First-principles data

According to r2SCAN+rVV10, P3221 SiO2(01-11) on F-43m CdSe(110) has a shortest distance across of 2.11 Å.
According to r2SCAN+rVV10, hexagonal TaSi<sub>2</sub>(0001) on a trigonal Ge<sub>2</sub>As<sub>2</sub>Te<sub>5</sub>(0001) substrate has a shortest distance across of 2.84 Å and an interface dipole of -0.09 eV.
According to r2SCAN+rVV10, cubic Ta<sub>3</sub>Al<sub>2</sub>C(110) on an orthorhombic Sr<sub>2</sub>SnS<sub>4</sub>(010) substrate has a shortest distance across of 2.38 Å and an interface dipole of 1.45 eV.
According to r2SCAN+rVV10, bcc Na(110) on a hexagonal NbAu<sub>2</sub>(10-10) substrate has a shortest distance across of 2.78 Å and a contact potential of -2.55 eV.
At the r2SCAN+rVV10 level, tetragonal CoPt(100) on a hexagonal BN(0001) substrate shows a shortest distance across of 2.50 Å and an interface dipole of 1.35 eV.
At the r2SCAN+rVV10 level, I41/amd Mo2N(101) on Fm-3m CaF2(111) shows a shortest distance across of 2.17 Å and an interface dipole of 1.31 eV.
According to r2SCAN+rVV10, cubic V<sub>3</sub>Si(100) on a rhombohedral TiNb<sub>3</sub>O<sub>6</sub>(11-20) substrate has a shortest distance across of 1.92 Å and an interface dipole of -0.93 eV.
At the r2SCAN+rVV10 level, tetragonal Hf<sub>3</sub>Si<sub>2</sub>(100) on a tetragonal CuAlS<sub>2</sub>(101) substrate shows a shortest distance across of 2.31 Å and an interface dipole of -0.98 eV.